Computed values

r2SCAN+rVV10 predicts that monoclinic CsK2RuCl8 in P2/m has a formation energy of -1.54 eV per atom. r2SCAN predicts that trigonal ordered Cs1.5Rb0.5CrO4 in P-3m1 has a formation energy of -2.15 eV per atom. r2SCAN+rVV10 gives Na2HgGeS4 in I-4 a formation energy of -0.78 eV per atom. r2SCAN predicts that MnGeN2 in P63/mmc has a formation energy of -0.05 eV per atom.